Simulation summary

According to r2SCAN+rVV10, TaNi6Al (P63/mmc) has a net moment of 0.00 μB/formula unit.
According to r²SCAN, B2O3 (R-3c) has a net moment of 0.00 μB/formula unit.
According to HSE, beta-MnS (F-43m) has a net moment of 0.00 μB/formula unit.
At the r2SCAN+rVV10 level, Sr6Yb2As2Te5 (R-3m) shows a net moment of 0.00 μB/formula unit.
At the r2SCAN+rVV10 level, tetragonal Pd4Se (P-421c) shows a net moment of 0.00 μB/formula unit.
According to r²SCAN, triclinic LiMoS2 (P-1) has a net moment of 0.00 μB/formula unit.
According to r²SCAN, tetragonal Mn2TaO6 (P42/mnm) (remark: the magnetic order is undecided) has a net moment of 0.00 μB/formula unit.
At the r2SCAN+U level, triclinic Ca2Cu6Pt7AuO24 (P-1) (remark: the magnetic order is undecided) shows a net moment of 0.00 μB/formula unit.